Calculated properties

| Crystal | Space group | Method | Result |
|---|---|---|---|
| ordered Cs₀.₅Rb₀.₅HSe | P1 | GGA-PBEsol | unit-cell volume 182.7 Å³; number of atoms in the cell 6 |
| PbSH₂ | Cm | LDA | unit-cell volume (Z = 2) 148.2 Å³ |